{"formula": "P-3m1 La2O3(0001) on C2/c CaAl4O7(100)", "xc": "r2SCAN+rVV10 with HSE06 band edges", "valence band offset ΔEv (positive if lower in CaAl4O7) [eV]": 0.98, "conduction band offset ΔEc (positive if lower in CaAl4O7) [eV]": 0.37}
{"formula": "ZnAl2Te4(100)/AlGaAs2(100) [zincblende (110)] heterojunction", "xc": "r2SCAN+rVV10 with HSE06 band edges", "valence band offset ΔEv (positive if lower in AlGaAs2) [eV]": -0.66, "conduction band offset ΔEc (positive if lower in AlGaAs2) [eV]": -0.21}
{"formula": "F-43m BP(110) on Pnma MgB4(101)", "xc": "r2SCAN+rVV10 with HSE06 band edges", "valence band offset ΔEv (positive if lower in MgB4) [eV]": -0.88, "conduction band offset ΔEc (positive if lower in MgB4) [eV]": 0.40}
{"formula": "Si(110)/AlInP2(100) [zincblende (110)] heterojunction, lattice match 3", "xc": "r2SCAN+rVV10", "remark": "not checked against measurements", "valence band offset ΔEv (positive if lower in AlInP2) [eV]": 0.43, "conduction band offset ΔEc (positive if lower in AlInP2) [eV]": -0.63}
{"formula": "PtP2(100)/FeP2(101) heterojunction", "xc": "r2SCAN+rVV10 with HSE06 band edges", "valence band offset ΔEv (positive if lower in FeP2) [eV]": 0.0952, "conduction band offset ΔEc (positive if lower in FeP2) [eV]": 0.238}
{"formula": "trigonal Pr2O3(01-11)/Si2N2O(100) heterojunction", "xc": "r2SCAN+rVV10 with HSE06 band edges", "remark": "4f levels left out", "valence band offset ΔEv (positive if lower in Si2N2O) [eV]": -0.0546, "conduction band offset ΔEc (positive if lower in Si2N2O) [eV]": -1.51}
{"formula": "Si(110)/BiOF(001) heterojunction, lattice match 2", "xc": "r2SCAN+rVV10 with HSE06 band edges", "valence band offset ΔEv (positive if lower in BiOF) [eV]": 3.52, "conduction band offset ΔEc (positive if lower in BiOF) [eV]": 0.437}
{"formula": "HfS2(0001)/Ba3P4(010) heterojunction", "xc": "r2SCAN+rVV10 with HSE06 band edges", "valence band offset ΔEv (positive if lower in Ba3P4) [eV]": -1.28, "conduction band offset ΔEc (positive if lower in Ba3P4) [eV]": -0.50}
{"formula": "MgF2(100)/In2Ge2O7(111) heterojunction, lattice match 2", "xc": "r2SCAN+rVV10 with HSE06 band edges", "valence band offset ΔEv (positive if lower in In2Ge2O7) [eV]": -3.03, "conduction band offset ΔEc (positive if lower in In2Ge2O7) [eV]": 2.72}
{"formula": "cubic ZnS(100)/ZnGeP2(100) heterojunction, lattice match 2", "xc": "hybrid DFT (HSE06)", "remark": "not checked against measurements", "valence band offset ΔEv (positive if lower in ZnGeP2) [eV]": -0.78, "conduction band offset ΔEc (positive if lower in ZnGeP2) [eV]": 0.76}
{"formula": "MgCN2(01-12)/SrCaSn(001) heterojunction, lattice match 3", "xc": "r2SCAN+rVV10 with HSE06 band edges", "valence band offset ΔEv (positive if lower in SrCaSn) [eV]": -3.49, "conduction band offset ΔEc (positive if lower in SrCaSn) [eV]": 0.920}
{"formula": "Fm-3m NaBr(110) on P63/mmc GaSe(0001)", "xc": "r2SCAN+rVV10 with HSE06 band edges", "valence band offset ΔEv (positive if lower in GaSe) [eV]": -1.33, "conduction band offset ΔEc (positive if lower in GaSe) [eV]": 2.22}
{"formula": "Ba4Ta2O9(0001)/CuAlS2(101) heterojunction", "xc": "r2SCAN+rVV10 with HSE06 band edges", "valence band offset ΔEv (positive if lower in CuAlS2) [eV]": -0.274, "conduction band offset ΔEc (positive if lower in CuAlS2) [eV]": 2.19}